Calculated properties

We ran r2SCAN+rVV10 on tetragonal zirconium silicon telluride [P4/nmm] and found that its permittivity at 633 nm (ε1) is 9.8 and its permittivity at 633 nm (ε2) is 10. We ran r2SCAN on orthorhombic Mg₆PtSn₂ [Immm] and found that its permittivity at 633 nm (ε1) is -3.5 and its permittivity at 633 nm (ε2) is 9.6.